DFT results

Q: What does r2SCAN meta-GGA give for Ir4Bi4Te3S in R3?
A: The E_mix (ref. IrBiTe and IrBiS, both P213) is 41.87 meV per atom.